crystal, symmetry, method, result
Ru₃Zn₂, P3̄m1, DFT (r2SCAN), unit cell volume (10 atoms) 136.6 Å³; volume per atom 13.66 Å³
YRuIn₅, P4/mmm, WC, unit cell volume 156.3 Å³; number of atoms in the cell 7
LaCu₂AsP, Cmmm, DFT (PBEsol), unit cell volume (Z = 4) 345.8 Å³
RbLiPbO3, P21/m, DFT (r2SCAN), unit cell volume 191.0 Å³; number of formula units Z 2
Lu₃Rh₂Pt, P4/mmm, WC, unit cell volume (Z = 1) 111.8 Å³
ZrPtGe₂, Pmn2₁, PET-OMAD-S (machine-learned potential), unit cell volume (8 atoms) 138.7 Å³
CdZn₂O₃, P3m1, vdW-DF-C09, unit cell volume (6 atoms) 79.19 Å³
Fe₂Co₃Ag₃, P4mm, PET-OMat-S (machine-learned potential), unit cell volume 111.3 Å³; number of formula units Z 1
Mg₃HgS₄, Cmmm, DFT (r2SCAN), unit cell volume 297.9 Å³; number of atoms in the cell 16
LaNi₂Al₃, P6/mmm, DFT (PBEsol), unit cell volume 99.15 Å³; number of formula units Z 1
SnSiO₄, I4₁md, DFT (PBE), unit cell volume 248.5 Å³; number of atoms in the cell 24
MgNiP₄O₁₂, C2/c, r2SCAN+U, unit cell volume (Z = 4) 839.5 Å³; volume per atom 11.66 Å³